First-principles data

Calculations on SnZnO2 (space group P3m1, trigonal) with PBEsol yield a volume of the conventional unit cell (Z = 1) of 60.31 Å³ and a volume per atom of 15.08 Å³.
Calculations on Ti2NbBi (space group P4/mmm, tetragonal) with r²SCAN yield a unit-cell volume (4 atoms) of 75.75 Å³.
Calculations on VMo (space group Cmmm, orthorhombic) with WC yield a unit cell volume (4 atoms) of 56.60 Å³.
With r2SCAN+rVV10, we obtain for K2CuHCl6 (space group P21/c, monoclinic) a cell volume of 485.6 Å³ and a number of formula units Z of 2.
Calculations on SrMgZnSi2 (space group I-4, tetragonal) with PET-OMat-S (machine-learned potential) yield a cell volume V of 842.5 Å³, a number of atoms in the cell of 40 and a volume per atom of 21.06 Å³.
Calculations on Fe3Co2Pt6Ni (space group Amm2, orthorhombic) with PBEsol yield a unit cell volume (24 atoms) of 315.9 Å³ and a volume per atom of 13.16 Å³.
With r2SCAN+rVV10, we obtain for BaLaCuSe3 (space group Pnma, orthorhombic) a unit cell volume (Z = 4) of 661.4 Å³.
With r²SCAN, we obtain for InMo2N3 (space group P-6m2, hexagonal) a unit cell volume of 142.7 Å³ and a number of atoms in the cell of 12.
Calculations on Ga2AlN2Sb (space group P63mc) with r2SCAN+rVV10 yield a conventional cell volume (12 atoms) of 195.3 Å³.
With PBE, we obtain for PrPdPtB (space group P3212, trigonal) a volume of the unit cell of 211.4 Å³ and a number of atoms in the cell of 12.
Calculations on Ga2PAs (space group P-4m2) with MACE-MPA-0 (machine-learned potential) yield a unit cell volume of 177.8 Å³, a number of formula units Z of 2 and a volume per atom of 22.23 Å³.
With PBEsol, we obtain for Ir3In2Al (space group P4/mmm, tetragonal) a volume of the unit cell of 92.95 Å³ and a number of atoms in the cell of 6.
Calculations on Pb2TiHfO6 (space group I4mm, tetragonal) with PBE yield a conventional cell volume of 273.0 Å³ and a number of atoms in the cell of 20.
Calculations on Nb4SiB (space group P4/mcc, tetragonal) with r²SCAN yield a unit-cell volume (Z = 2) of 179.9 Å³.
Calculations on vacancy-ordered double perovskite caesium hexachloroplatinate (space group Fm-3m, cubic) with PET-OMat-S (machine-learned potential) yield a cell volume (36 atoms) of 1185 Å³ and a volume per atom of 32.91 Å³.
With PBEsol, we obtain for MnFe2CoPt2 (space group P4mm) (remark: doubtful) a unit cell volume of 73.72 Å³, a number of atoms in the cell of 6 and a volume per atom of 12.29 Å³.